Computed values

an independent-particle absorption spectrum (r²SCAN, shifted to G0W0's gap) gives Ca3MoO6 in P21/c (remark: by direct transitions alone, 0.27 eV above the indirect gap) a photon energy at which absorption reaches 1 per μm of 4.54 eV.

r²SCAN+D4 with independent particles and HSE06's gap, where absorption reaches 1 per μm predicts that orthorhombic germanium diselenide in No. 72 (remark: by direct transitions alone, 0.80 eV above the indirect gap) has a photon energy at which absorption reaches 1 per μm of 2.71 eV.

an independent-particle absorption spectrum (r²SCAN, shifted to HSE06's gap) gives monoclinic manganese chromium oxide (Mn₂CrO₄) in No. 15 (remark: by direct transitions alone, 0.08 eV above the indirect gap) a photon energy at which absorption reaches 1 per μm of 2.73 eV.